First-principles data

Within r2SCAN, BaLaIn (P4/nmm) is found to have a plasma frequency ωp of 2.10 eV, an RMS Fermi velocity of 3.75 ×10⁵ m/s, a resistivity–mean free path product (ρλ) of 45.5 ×10⁻¹⁶ Ω m², a smallest principal plasma frequency of 1.11 eV, a maximum Drude plasma frequency of 2.45 eV and a resistivity × MFP along the best axis of 33.8 ×10⁻¹⁶ Ω m².
Y6CoIn2 (Fm-3m) was studied in r2SCAN, where its small-sphere absorption in water over the 400–700 nm range equals 17 μm²/μm³ and its small-sphere absorption in water over the 700–1350 nm range equals 5.9 μm²/μm³.
Within r2SCAN, Pd8CuSi2 (Immm) is found to have an imaginary dielectric function ε2 (interband only) at 3 eV of 11 and an imaginary dielectric function ε2 (interband only) at 5 eV of 5.0.
SrLaIn2 (P2_1/m) was studied in r2SCAN, where its imaginary dielectric function ε2 (interband only) at 3 eV equals 7.2 and its imaginary dielectric function ε2 (interband only) at 5 eV equals 7.1.
Within r2SCAN, W3Al(110) surface (Pm-3n) (Al termination above W) is found to have a WF of 4.3 eV.
C9H11N3O2 (Cc) was studied in r²SCAN+rVV10, where its ΔE(VB1–VB2) equals 0.00 eV.
SrCu5In (I-4m2) was studied in r2SCAN, where its small-sphere absorption in water over the 400–700 nm range equals 25 μm²/μm³ and its small-sphere absorption in water over the 700–1350 nm range equals 3.4 μm²/μm³.
C3H3KO3 (P21/c) was studied in r²SCAN and r²SCAN+rVV10, where its high-frequency dielectric constant ε∞ equals 2.21, its ionic contribution to the dielectric constant equals 1.52, its refractive index n equals 1.49, its birefringence magnitude equals 0.121, its optical reflectivity at photon energies below Eg equals 0.038 and its αel equals 8.27 Å³ per formula unit.
MgMnCl4 (R-3m) was studied in r²SCAN+U+rVV10, where its Js equals 0.43 T.
a bismuth selenide/antimonene heterobilayer was studied in r²SCAN+rVV10 with HSE06 band edges (remark: unreliable, as it has next to no gap; this method failed a lab check: barrier for holes), where its hole barrier from antimonene into Bi2Se3 equals 1.280 eV.
B2 NiAl (Pm-3m) was studied in r²SCAN-L, where its electronic density of states near the Fermi level (within about 0.4 eV) equals 0.449 states/eV per atom.
Li2Sr3Ge3(130) surface (Cmcm) was studied in r²SCAN+rVV10, where its WF equals 3.2 eV.
Within r2SCAN, Co5Pt2 (C2/m) is found to have a plasma frequency ωp of 5.55 eV, an RMS Fermi velocity of 4.30 ×10⁵ m/s, a resistivity–mean free path product (ρλ) of 8.94 ×10⁻¹⁶ Ω m², a smallest principal plasma frequency of 5.29 eV, a maximum Drude plasma frequency of 5.80 eV and a resistivity × MFP along the best axis of 8.25 ×10⁻¹⁶ Ω m².
Y2PdAu3Ga4 (P-4m2) was studied in r2SCAN, where its reflectance at a wavelength of 450 nm equals 44 %, its reflectance at a wavelength of 550 nm equals 54 %, its reflectance at a wavelength of 633 nm equals 61 % and its reflectance at a wavelength of 650 nm equals 61 %.
Within r²SCAN+rVV10 with HSE06 band edges, niobium (110) [Im-3m]/YAG (110) [Ia-3d] (remark: this method failed a lab check: a barrier's change between two metals on one substrate) is found to have an electron barrier height of 1.78 eV and a hole barrier height of 4.47 eV.
Within r2SCAN, CaLa2SiN (P4/mmm) is found to have a ρλ figure of merit along the worst transport axis of 23.7 ×10⁻¹⁶ Ω m².
La2PdAg (P2_1/m) was studied in r2SCAN, where its imaginary dielectric function ε2 (interband only) at 0.5 eV equals 53, its imaginary dielectric function ε2 (interband only) at 0.75 eV equals 40, its imaginary dielectric function ε2 (interband only) at 1 eV equals 29, its imaginary dielectric function ε2 (interband only) at 1.25 eV equals 23, its imaginary dielectric function ε2 (interband only) at 1.5 eV equals 16 and its imaginary dielectric function ε2 (interband only) at 2 eV equals 11.
Within r2SCAN, Mn2CrGeS6 (R3) (calculated at 600 K) (remark: metallic, and in good metals electrons carry most of the heat; the lattice part leaves out scattering by electrons, so may be too high) is found to have a κ_lat of 1.8 W m-1 K-1, a κ_lat without phonon-isotope scattering of 1.8 W m-1 K-1, a κph with boundary scattering for 100 nm grains of 1.5 W m-1 K-1, a lattice thermal diffusivity of 0.79 mm²/s, a CV of 2.24 MJ/(m³ K) and an anharmonic phonon linewidth as a percentage of phonon frequency (weighted by heat capacity) of 4.5.
Within HSE06, RbBe2MoF8 (R-3) is found to have a computed bandgap of 4.6 eV.
BeP2 (C2/c) was studied in r2SCAN, where its ΔE(VB1–VB2) equals 0.00 eV.
YMnNi2 (R-3m) was studied in r2SCAN, where its ρλ figure of merit along the worst transport axis equals 32.4 ×10⁻¹⁶ Ω m².
F on O's site in Sc2TeO6 (P42/mnm) (site 4f at 0.29 0.29 0) was studied in r²SCAN with HSE06 band edges, where its 300 K emission peak width (FWHM) for capture of a VBM hole by the -1 charge state equals 0.70 eV.
Within r2SCAN, CrPd14Ge (P4/mmm) is found to have a magnetization M of 0.2 Bohr magnetons per atom.
SrUO2(SeO3)2 (P-1) was studied in HSE06, where its computed bandgap equals 3.8 eV.